Calculated properties

At the HSE12 level, Mn₂FeGa (F-43m) ((001) in-plane biaxial strain of -2%) (remark: doubtful) shows a strain energy of 1.726 meV/atom and a mean in-plane stress (negative in compression) of -1.005 GPa.

According to r2SCAN with HSE06 band edges, the point defect C_O in InSiO₃ (P-31m) has a (-/2-) level relative to the valence band maximum of 3.32 eV and a (-/2-) level's depth below the conduction band minimum of 1.03 eV.

At the DFT (r2SCAN) level, Sc₂TaZn₆ (P6/mmm) shows an enthalpy of formation of -0.27 eV atom⁻¹.

According to DFT (r2SCAN), CsAlO₂ (Fd-3m) has a magnetic moment per atom of 0.00 μB/atom.

At the r2SCAN+SOC level, free carriers (electrons) in SrCl₂·6H₂O (P321) shows a largest ratio of power factor to scattering time at 300 K of 2.8 ×10¹⁰ W/(m K² s), a largest ratio of power factor to scattering time at 600 K of 7.9 ×10¹⁰ W/(m K² s) and a largest ratio of power factor to scattering time at 900 K of 14 ×10¹⁰ W/(m K² s).

At the DFT (r2SCAN) level, Zr₂Ni₂AlSb (I-42d) shows a n (E ⊥ c) of 4.486 and a refractive index for light polarized along the c axis of 4.495.

According to DFT (r2SCAN), Fr₂AgCmF₆ (Fm-3m) has an electron DOS effective mass of 0.26 m_e, an effective density of states in the conduction band at 300 K of 3.3e+18 cm⁻³, a splitting between the lowest CB and the next like-spin CB of 2.74 eV, an energy separation to the opposite-spin conduction band minimum of 0.14 eV, a hole mass of 2.0 m_e and a DOS effective mass m*_DOS (holes) of 8.6 m_e.

At the DFT (r2SCAN) level, WAlSi (P3212) shows a volume per atom of 14.2 Å3/atom.

At the rVV10 level, ScIBr (P2₁/m) shows an enthalpy of formation of -1.63 eV atom⁻¹.

At the r2SCAN+U and PBEsol+U level, V₄SiSe₄S₄ (F-43m) shows a clamped-ion dielectric permittivity ε(∞) of 11.2, an ionic contribution to the dielectric constant of 1.76, an index of refraction of 3.35, an optical birefringence of 0.088, a sub-bandgap reflectance of 0.292 and an electronic part of the polarisability (α_el) of 48.6 Å³ per formula unit.

According to r2SCAN+rVV10, RbEuCl3 (R3c) has an E above hull of 53 meV/atom, a crystal binding energy relative to isolated atoms of 4.02 eV atom⁻¹ and a mass density of 3.46 g/cm³.

At the r2SCAN+SOC level, Nb₂Co₃Zn (P6₃/mmc) shows an orbital moment of Nb for c-axis magnetisation of -0.010 μB, an orbital moment of Co for c-axis magnetisation of 0.074 μB and a m_orb(Co) for M ∥ a of 0.085 μB.

According to DFT (r2SCAN), La₃In₄ (Cmcm) has a density of states at the Fermi energy of 0.59 per eV per atom.

At the DFT (r2SCAN) level, a (0 0 1) slab of SrCaInN (Cmcm) (7.4 Å thick layer) shows a calculated bandgap energy of 0.00 eV.

According to r2SCAN+D4, a two-dimensional (2D) nanosheet of B₂S₂O₉ (C2) (number of layers: 1) has a cleaving energy of 0.20 J/m2.

According to DFT (PBEsol), TiMn₂ (I4/mmm) has a min. optical phonon freq. at Γ (imag. as negative) of 201.1 cm^-1.

According to PET-MAD-S 1.6 (machine-learned potential), ZrGa2-type TiAl₂ ((100) in-plane biaxial strain of -2%) has a strain energy of 8.511 meV/atom and a mean in-plane stress (negative in compression) of -4.485 GPa.

According to hybrid DFT (HSE06), rock-salt HfN ((111) in-plane biaxial strain of +2%, no out-of-plane cell relaxation) has a DOS within ~0.2 eV of E_F of 0.274 states/eV per atom, a Fermi-surface average of v_F of 11.97 10⁵ m/s, a strain energy of 17.95 meV/atom and a mean in-plane stress (negative in compression) of 12.02 GPa.

According to DFT (r2SCAN), La₂Pt₄AuSn₃ (P-4m2) has a real part of the dielectric constant at a wavelength of 633 nm of -0.44 and an optical dielectric constant (imaginary part, 633 nm) of 15.

According to DFT (r2SCAN), Fe₆NiP₄ (P-6m2) has a per-atom electron population of the occupied Fe(3d) states of 6.9, an occupied Fe 3d band center relative to the Fermi level of -2.75 eV, a per-atom electron population of the occupied Ni(3d) states of 8.9, an occupied Ni 3d band center relative to the Fermi level of -1.90 eV, a per-atom electron population of the occupied P(3p) states of 3.8 and an occupied P 3p band center relative to the Fermi level of -5.51 eV.

According to r2SCAN+rVV10, In₈CAs₇HS₃₁ (P1) has a volume per atom of 25.1 Å3/atom.

According to HSEsol, Na4Li8Sn3Te12 (C2) has an enthalpy of formation of -0.75 eV atom⁻¹.

According to HSE06+SOC, free holes in AgPtAsS₂ (Cmc2₁) has a Seebeck coefficient α for a doping density of 1e+18/cm³ at 300 K of 430 uV/K, a Seebeck coefficient α for a doping density of 1e+19/cm³ at 300 K of 237 uV/K, a Seebeck coefficient α for a doping density of 1e+20/cm³ at 300 K of 81 uV/K and a Seebeck coefficient α for a doping density of 1e+21/cm³ at 300 K of 35 uV/K.

According to r2SCAN+rVV10, SiO₂(100) (I-42d) on C-type Lu₂O₃(110) has a closest atomic contact across the interface of 1.62 Å.